First-principles data

Q: What does GGA-PBEsol give for HfZrB2 (P4/mmm)?
A: The S_298.15 is 86.32 J/(mol K).

Q: What does PET-OMAD-S (machine-learned potential) give for ZrHfN2 (P-6m2)?
A: The S_298.15 is 78.72 J/(mol K).

Task: estimate the r²SCAN result for Ti2CN4 (P-3m1).
Answer: S_298.15 104.93 J/(mol K)

Q: What does PET-OMAD-S (machine-learned potential) give for IrCo3Si4 (R3)?
A: The S_298.15 is 184.80 J/(mol K).

Task: estimate the GGA-PBEsol result for BaAgBi (P-6m2).
Answer: S_298.15 155.52 J/(mol K)

Q: What does PET-OMAD-S (machine-learned potential) give for Sr2CaS3 (P-3m1)?
A: The S_298.15 is 195.18 J/(mol K).

Q: What does r²SCAN give for SrO (P63/mmc)?
A: The S_298.15 is 53.50 J/(mol K).
As measured, SrO (Fm-3m) has a standard entropy of 54.4 J/(mol K) (298 K).

Q: What does PET-OMAD-S (machine-learned potential) give for SrAgAs (P63/mmc)?
A: The S_298.15 is 128.22 J/(mol K).

Q: What does r²SCAN give for La2AsSe (P4/mmm)?
A: The S_298.15 is 157.68 J/(mol K).

Task: estimate the GGA-PBEsol result for wurtzite GaSb (P63mc).
Answer: S_298.15 77.76 J/(mol K)
Experimentally, GaSb (F-43m) has a standard entropy of 18.18 cal/(mol K) (298.15 K).

Q: What does r²SCAN give for MgMoN2 (P63/mmc)?
A: The S_298.15 is 48.56 J/(mol K).

Q: What does r²SCAN give for Sr2CaSe3 (P-3m1)?
A: The S_298.15 is 231.90 J/(mol K).

Task: estimate the r²SCAN result for CuCNSe (R3m).
Answer: S_298.15 118.76 J/(mol K)

Q: What does r²SCAN give for B4P2AsSb (P-4m2)?
A: The S_298.15 is 110.08 J/(mol K).

Task: estimate the PET-OMAD-S (machine-learned potential) result for 4H-SiC (P63mc).
Answer: S_298.15 17.394 J/(mol K)
Experiment gives SiC (α, P63mc) a standard entropy of 16.62 J/(mol K) (298 K).

Q: What does PET-OMAD-S (machine-learned potential) give for anti-NiAs-type NbN (5 GPa)?
A: The S_298.15 is 31.38 J/(mol K).
When NbN (phase not stated) at ambient pressure is measured, the standard entropy is 34.5 J/(mol K) (298 K).